DFT results

With vdW-DF2, we obtain for AlGaPSb [Pm] a volume of the unit cell of 215.1 Å³ and a number of atoms in the cell of 8.
Calculations on ZrMoSi [Fmmm] with r²SCAN yield a unit cell volume (Z = 8) of 412.4 Å³ and a volume per atom of 17.18 Å³.